Computed values

Calculations on Ta2NbRu3 (space group Pmma, no. 51) with G0W0 from r²SCAN yield a hot-electron lifetime at 2 eV (G0W0) of 5.5 fs, a single-shot GW inelastic MFP of excited electrons at 2 eV of 1.7 nm, a single-shot GW inelastic MFP of excited electrons at 5 eV of 0.9 nm, a hot-hole lifetime at 2 eV (G0W0) of 11.0 fs and an inelastic scattering length of holes at 2 eV in the G0W0 approximation of 3.9 nm.
With G0W0 from r²SCAN, we obtain for PtCu4 (space group I4/m, no. 87) a hot-electron lifetime at 2 eV (G0W0) of 12.1 fs, a single-shot GW inelastic MFP of excited electrons at 2 eV of 13.8 nm, a single-shot GW inelastic MFP of excited electrons at 5 eV of 2.3 nm, a hot-hole lifetime at 2 eV (G0W0) of 7.6 fs and an inelastic scattering length of holes at 2 eV in the G0W0 approximation of 1.2 nm.